At the PET-OMAD-S (machine-learned potential) level, monoclinic Ti₂TaW₅ (space group C2/m) (+4.5% biaxial (001) strain at constant perpendicular cell length) (remark: without LO-TO splitting) shows a highest phonon wavenumber at q = 0 (without LO–TO splitting) of 263 1/cm. At the DFT-r2SCAN level, monoclinic Zn₂TiF₈ (space group C2/m) (remark: without LO-TO splitting) shows a highest phonon wavenumber at q = 0 (without LO–TO splitting) of 641 1/cm.